First-principles data

formula & symmetry & case & theory & lowest q = 0 optical phonon frequency ν$_{opt}$ (minus sign if imaginary) [1/cm] \\
\hline
InPd$_3$ & Pm-3m & +0.8% [110] uniaxial strain & DFT-HSE06 & 113.8 \\